Simulation summary

| Crystal | Symmetry | Case | Functional | Remark | Result |
|---|---|---|---|---|---|
| Mg3TeO6 | R-3 | - | G₀W₀@r2SCAN, with spin-orbit coupling where it matters, averaged at 300 K, over all directions | - | mean hole mass by G0W0 5.89 mₑ |
| CuZnGaSe3 | Cm | - | r2SCAN | - | highest phonon frequency 278 cm-1; highest longitudinal phonon frequency at gamma 278 cm-1; mean phonon frequency 154 cm-1; Debye temperature of the mean phonon frequency 296 K; widest phonon gap 7 cm-1; zero point energy 28.7 meV/atom |
| SrAsH | R3m | - | r2SCAN | - | electron density of states mass 1.0 m_e; effective density of conduction states at 300 K 2.5e+19 per cm³; distance to the next conduction band 3.03 eV; hole mass 0.46 m_e; hole density of states mass 0.70 m_e; effective density of valence states at 300 K 1.5e+19 per cm³ |
| Rb2PdH4 | P42/mnm | - | r2SCAN | - | vibrational free energy (50 K) 111 meV/atom; vibrational free energy (100 K) 107 meV/atom; vibrational free energy (200 K) 90 meV/atom; vibrational free energy (298 K) 67 meV/atom; vibrational free energy (600 K) -33 meV/atom; vibrational free energy (1000 K) -212 meV/atom |
| La2Rh4SnAs3 | P-4m2 | - | r2SCAN | - | mean Bader charge (La) 1.59 e; mean Bader charge (Rh) -0.61 e; mean Bader charge (Sn) 0.45 e; mean Bader charge (As) -0.39 e |
| Zr5Te6 | P-3m1 | - | r2SCAN+rVV10 | metallic, and in good metals electrons carry most of the heat | bulk over shear modulus 1.66; longitudinal sound speed 4.44 km/s; transverse sound speed 2.57 km/s; mean sound speed 2.85 km/s; Debye temperature 287 K; minimum lattice thermal conductivity 0.61 W/(m K) |
| Ge5Se4S | C2/m | - | r2SCAN | - | interband ε2 (3 eV) 22; interband ε2 (5 eV) 3.6 |
| KVO2 | R-3m | temperature: 300 | Boltzmann equation in PET-OMat, on a structure that the potential relaxed and DFT didn't | - | share of the lattice thermal conductivity that is tunnelling between modes at 300 K by the Boltzmann equation in a learned potential 6.17 %; share of the heat-carrying phonons' scattering that is by four-phonon collisions at 300 K by the Boltzmann equation in a learned potential 7.1 %; free path beyond which half of the heat is carried at 300 K by the Boltzmann equation in a learned potential 5.6 nm; lattice thermal conductivity along a at 300 K by the Boltzmann equation in a learned potential 5.93 W/(m K); lattice thermal conductivity along b at 300 K by the Boltzmann equation in a learned potential 5.93 W/(m K); lattice thermal conductivity along c at 300 K by the Boltzmann equation in a learned potential 4.69 W/(m K) |
| SrCaZnSbAs | Cmc21 | - | r2SCAN+rVV10 | - | nearest neighbours (Zn–As) 2.42 Å; nearest neighbours (Zn–Sb) 2.61 Å; nearest neighbours (Ca–As) 3.01 Å; nearest neighbours (Sr–As) 3.15 Å |
| ThMg3Rh4 | R-3m | - | r2SCAN | - | energy of formation -0.7 eV/atom |
| Li2HgGeS2Se2 | C2 | - | PBEsol | doubtful | static permittivity 11 |
| calcium gallate (CaGa2O4) | P21/m | with the lattice vectors of CaAl2O4 | M05 | - | calculated band gap 6.8 eV |